Computed values

r²SCAN run on orthorhombic UOsAl in Cmcm finished: compression modulus = 150 GPa
PBEsol run on cubic BaF2 in Fm-3m finished: compression modulus = 63 GPa [observed: bulk modulus 57 GPa]
r²SCAN run on tetragonal ReRu2B3 in I41md finished: compression modulus = 336 GPa
PBEsol run on GaAl2N3 in P3m1 finished: compression modulus = 198 GPa
r2SCAN+rVV10 run on rhombohedral uranyl difluoride (UO2F2) in R-3m finished: compression modulus = 43 GPa
PBEsol run on tetragonal ZnHgS2 in P-4m2 finished: compression modulus = 69 GPa
PBE run on hexagonal SnNbS2 in P63/mmc finished: compression modulus = 71 GPa
PET-MAD-S 1.6 (machine-learned potential) run on AlNbC in R3m finished: compression modulus = 161 GPa
r²SCAN run on AlB2-type CaGa2 finished: compression modulus = 50 GPa
r²SCAN run on orthorhombic Cs2Na(BF4)F2 in Amm2 finished: compression modulus = 26 GPa
PBE+D3(BJ) run on 2H-tin(IV) sulfide in P-3m1, (0001) biaxial strain, ε = -2% finished: compression modulus = 40 GPa [observed: SnS2 (berndtite, P-3m1): bulk modulus 29 GPa (single crystal, isothermal, linear P-V fit to 5 GPa, static compression)]
PET-OMAD-S (machine-learned potential) run on WRe in Pm-3m finished: compression modulus = 329 GPa